Simulation summary

crystal & space group & theory & plasma frequency [eV] & root mean square (RMS) electron velocity on the Fermi surface [×10⁵ m/s] & ρλ [×10⁻¹⁶ Ω m²] & smallest intraband plasma frequency [eV] & largest principal value of ωp [eV] & ρλ along the most favorable axis [×10⁻¹⁶ Ω m²] \\
\hline
tetragonal Co2AlGe & P4/mmm, No. 123 & DFT-r2SCAN & 5.67 & 7.14 & 11.2 & 5.20 & 5.90 & 10.4 \\
orthorhombic SrMg2Al & Cmcm, No. 63 & DFT-r2SCAN & 3.56 & 5.32 & 22.1 & 2.83 & 4.14 & 17.8 \\